DFT results

crystal; space group; functional; volume [Å3/atom]
Co4NiCu; P-6; GGA-PBEsol; 10.5